TbRhGe in Pnma
functional: r²SCAN
volume-normalized absorption cross section of a small nanosphere in water (400–700 nm): 15 μm²/μm³
volume-normalized absorption cross section of a small nanosphere in water (700–1350 nm): 6.7 μm²/μm³

LaZr$_{2}$Pd$_{9}$ in P4/mmm
functional: r²SCAN
volume-normalized absorption cross section of a small nanosphere in water (400–700 nm): 8.5 μm²/μm³
volume-normalized absorption cross section of a small nanosphere in water (700–1350 nm): 1.7 μm²/μm³